First-principles data

CaCd2Sb2 (P-3m1) / r2SCAN with spin–orbit coupling (remark: The undoped crystal's own electrons and holes change the coefficient by 10 μV/K or more up to 10¹⁸ per cm³ at 600 K and up to 10¹⁹ at 900 K, and the second set's often at heavier doping and lower temperature too. Those values, of which some even have their sign reversed, hang on the gap, and on giving electrons and holes the same relaxation time. r2SCAN usually makes a gap too narrow. HSE06 gives these bands a gap of 0.56 eV) / undoped carriers of each sign (300 K) 3.6e+15 per cm³ / undoped carriers of each sign (600 K) 5.4e+17 per cm³ / undoped carriers of each sign (900 K) 4.3e+18 per cm³
SrCaAg2 (P4/mmm), (110) surface, 8.0 Å film / r2SCAN+D3(BJ)-ATM (remark: doubtful) / density of states within about 0.2 eV of the Fermi level 0.804 states/eV per atom
2H-AgGaO2 / HSE06 / calculated least direct gap 3.41 eV / calculated band gap with spin-orbit coupling 2.06 eV [lab value: AgGaO2 (β, Pna21): band gap 2.1 eV; AgGaO2 (β, cristobalite type): band gap 2.18 eV]
Y3HfO (Pm-3m) / r²SCAN / density of states within about 0.2 eV of the Fermi level 1.177 states/eV per atom / shear modulus (Hill average) 31.32 GPa / Young's modulus (Hill average) 83.04 GPa / elastic constant C11 96.02 GPa / elastic constant C12 71.08 GPa / elastic constant C44 56.97 GPa
ordered TiGe0.25Si1.75 (P-1) / PBEsol / superconducting temperature at other mu star (0.10) 0.00 K / superconducting temperature at other mu star (0.16) 0.00 K
Ba2CaLaS4 (P2/m) / r2SCAN+rVV10 / absorption of a small sphere in water (400 to 700 nm) 2.2 μm²/μm³ / absorption of a small sphere in water (700 to 1350 nm) 24 μm²/μm³
cubic BaZrO3 (Pm-3m) / r²SCAN / bulk modulus 163 GPa
SrLaPd2As2 (P-3m1) / HSE06 / density of states within about 0.2 eV of the Fermi level 0.213 states/eV per atom